formula; symmetry; case; method; remark; result
a-(ZnO)0.78(ZrO2)0.13(GeO2)0.09; -; -; r2SCAN; a learned potential made the glass; ε(0) 14.883
ordered Hg0.2Cd0.8S; No. 160; -; r2SCAN+rVV10; -; "mean Hg on-site force constant 72 N/m; mean Cd on-site force constant 98 N/m; mean S on-site force constant 124 N/m"
Ga6Ir2Rh; No. 164; -; r2SCAN; -; density of states at the Fermi energy including spin-orbit interaction 0.44 per eV per atom
NpLaRb2Te4; No. 10; -; r2SCAN+rVV10 shifted to the HSE06 gap; -; "calculated onset energy in excess of the band gap Eg 0.19 eV; direct-transition absorption onset at α = 10 × 10⁴ cm⁻¹ 2.53 eV; 589 nm absorption coefficient due to k-conserving transitions 0.30 per μm; ideal solar conversion efficiency of a 0.5 micron thick PV cell without phonon-assisted absorption 18.0 %"
Cs4KZn3F12; Im-3m; -; r2SCAN; -; "volume-normalized absorption cross section of a small nanosphere in water (400–700 nm) 4.3 μm²/μm³; volume-normalized absorption cross section of a small nanosphere in water (700–1350 nm) 1.2 μm²/μm³"
Ba3ScP3; P21/c; -; r2SCAN+rVV10; -; "C11 70.4 GPa; C12 28.2 GPa; C13 33.7 GPa; C22 55.1 GPa; C23 25.0 GPa; C33 63.0 GPa"
ZnCdSSe; No. 25; -; Stillinger-Weber (force field); -; volume per atom 23.7 Å³/atom
Ru3NbTa4; No. 123; -; r2SCAN; -; "Ta-5d N(EF) per eV per Ta atom 0.45; Nb-4d N(EF) per eV per Nb atom 0.30; Ru-4d N(EF) per eV per Ru atom 0.57"
MgZn2-type Re2Er; -; -; r2SCAN; -; "bare conduction-electron plasma energy Ep 4.14 eV; smallest principal Drude plasma energy ħω_p 3.94 eV; plasmonic quality factor −ε1/ε2 at 633 nm 0.26; fraction of incident sunlight absorbed by an opaque specimen 36 %; visible light transmittance of a 10 nm film 18 %; absorptive part ε2 of the interband dielectric function averaged from 800 to 2500 nm 54"
ZnVO3; P-1; -; r2SCAN+U; -; "mean Zn on-site force constant 154 N/m; mean V on-site force constant 404 N/m; mean O on-site force constant 221 N/m"
HfBiSbO6(0001); No. 163; outermost layer half a layer of Bi, subsurface 3 O; r2SCAN; -; surface energy σ 0.62 J/m²
Cd2HgS3; No. 36; -; r2SCAN+rVV10 and r2SCAN; -; "C44 12.9 GPa; C55 12.7 GPa; C66 14.0 GPa"
Y3RhPt2In2Ge; Amm2; -; r2SCAN; -; "ε1 at 633 nm 5.1; imaginary part of the dielectric function at 633 nm 17"
carbon (C); No. 227; copper hopping between interstitial positions, diamond-cubic, q=+1; HSE06; The lowest form's or the saddle's largest moves, in the smaller cell and then in HSE06, add up to over 0.8 Å, so HSE06's value is less sure; migration barrier in all three dimensions 0.20 eV
PbFr2Te2; No. 72; -; r2SCAN+rVV10; -; "electron occupation of the 6s subshell per lead atom 2.0; band center ε_6s − E_VBM of occupied Pb states -7.62 eV; electron occupation of the 6p subshell per lead atom 1.9; electron occupation of the 5s subshell per tellurium atom 1.8; band center ε_5s − E_VBM of occupied Te states -10.15 eV; electron occupation of the 5p subshell per tellurium atom 4.9"
fcc Pt (100) on top of tetragonal Ca4As2O (001); -; -; r2SCAN+rVV10; this method failed a lab check: work of separation; work of separation 2.34 J/m²